PET-OMat-S (machine-learned potential) predicts that ZnAl3C3 [R3m] has a cell volume (hexagonal axes) of 249.2 Å³, a number of formula units Z of 3 and a volume per atom of 11.87 Å³.
PBE+D3(BJ) predicts that AgInSn [I4mm] has a cell volume (6 atoms) of 135.3 Å³ and a volume per atom of 22.55 Å³.